Computed values

MACE-MPA-0 (machine-learned potential) run on Pt4S in P-421c (remark: doubtful: it relaxed to a cell whose proportions differ from the given one's by over 8%) finished: unit cell volume = 153.2 Å³, number of atoms in the cell = 10
SevenNet-0+D3(BJ) (machine-learned potential) run on ordered ZnSe0.5Te0.5 in R3m finished: unit cell volume (hexagonal axes) = 304.8 Å³, number of atoms in the cell = 12, volume per atom = 25.40 Å³
LDA run on MnTe (manganese monotelluride) in P63/mmc finished: unit cell volume = 69.08 Å³, number of atoms in the cell = 4
r²SCAN run on ordered HgSe0.5Te0.5 in R3m finished: unit cell volume (hexagonal axes, 12 atoms) = 390.1 Å³, volume per atom = 32.50 Å³
r²SCAN+rVV10 run on PtRhSeBr5 in P-1 finished: unit cell volume = 413.6 Å³, number of formula units Z = 2, volume per atom = 25.85 Å³
PBEsol run on CrFeCoZn in F-43m finished: unit cell volume (16 atoms) = 192.2 Å³, volume per atom = 12.01 Å³
r²SCAN run on LaNi4Si in Cmmm finished: unit cell volume (Z = 2) = 169.6 Å³, volume per atom = 14.13 Å³
PBEsol run on Ti4C3 in R-3m finished: unit cell volume (hexagonal axes) = 259.3 Å³, number of formula units Z = 3
r²SCAN run on Ni2Al in I4/mcm finished: unit cell volume (Z = 4) = 142.8 Å³
PBEsol run on D022-TiGa3 in I4/mmm finished: unit cell volume (Z = 2) = 121.5 Å³
HSE06 run on Ba3PtAu8 in R-3m finished: unit cell volume (hexagonal axes) = 829.1 Å³, number of atoms in the cell = 36
r²SCAN run on Ca4Ga2As2S3 in R-3m finished: unit cell volume (hexagonal axes) = 759.0 Å³, number of formula units Z = 3